- ZnGa₃TiN₅ (No. 20): r²SCAN computed energy band gap 3.1 eV